Computed values

crystal & space group & system & functional & remark & maximum zone-center phonon frequency (no LO-TO splitting) [cm-1] \\
\hline
Sr2MgAg & R3m & - & HSE06 & without LO-TO splitting & 219 \\
Ba₂Ti₃O₈ & No. 12 & - & r²SCAN & has imaginary modes; without LO-TO splitting & 692 \\
tungsten digermanide & No. 180 & on the lattice of CrGe2 & r²SCAN & without LO-TO splitting & 296 \\
NiAlP & No. 216 & - & HISS & without LO-TO splitting & 320 \\
tetragonal CsAuI₃ perovskite & No. 139 & - & r²SCAN+rVV10 & without LO-TO splitting & 191 \\
LaCoZn₆ & No. 123 & - & HSE03 & not the ground state; without LO-TO splitting & 221 \\
CH2N4 & P1 & at 2 GPa & HSE06+D3(BJ) & without LO-TO splitting & 3342 \\
Ir₂CoAl₃ & No. 164 & - & PBEsol & without LO-TO splitting & 362 \\